Computed values

TbTlTe$_{2}$ (space group R$\bar{3}$m) | r2SCAN+rVV10 | average volume per atom: 34.1 A^3/atom
Ba3PbMn3O10 (space group Cmc21) | r²SCAN | average volume per atom: 13.9 A^3/atom